First-principles data

Task: estimate the PET-MAD-S 1.6 (machine-learned potential) result for TlGeN2 in P63/mmc, hexagonal.
Answer: cell volume 130.0 Å³, number of formula units Z 2 and volume per atom 16.25 Å³